Pt4Si (P4/nmm); r2SCAN meta-GGA; unit-cell volume (10 atoms): 153.8 Å³
Sn4Rh2MnRb3O14 (P-1); r2SCAN meta-GGA; unit cell volume: 398.6 Å³; number of atoms in the cell: 24
Cs2PtXe2 (I-42d); r2SCAN+rVV10; unit cell volume (Z = 4): 1105 Å³; volume per atom: 55.26 Å³
CuLaOS (P4/nmm); PET-OMAD-S+D3(BJ) (machine-learned potential); cell volume: 124.5 Å³; number of formula units Z: 2
dhcp Co (P63/mmc); vdW-DF-cx; conventional cell volume (4 atoms): 42.08 Å³; volume per atom: 10.52 Å³
Bi6La5Sr (C2/m); r2SCAN+rVV10; conventional cell volume (Z = 2): 882.0 Å³
GaHg2AgSe4 (I-42m); r2SCAN meta-GGA; cell volume: 434.7 Å³; number of atoms in the cell: 16
AlInSiSe4 (I-4); r2SCAN meta-GGA; unit-cell volume: 395.1 Å³; number of formula units Z: 2; volume per atom: 28.22 Å³
Ga2InSb2As (P3m1); DFT (PBEsol); cell volume V (Z = 1): 171.6 Å³
LiSePS (Pm); OFR2; volume of the unit cell (Z = 1): 75.15 Å³
PbTi2Sr3O9 (P-3m1); r2SCAN meta-GGA; conventional cell volume: 193.6 Å³; number of formula units Z: 1
Hf6CuC4 (Cmcm); r2SCAN meta-GGA; unit cell volume: 629.2 Å³; number of atoms in the cell: 44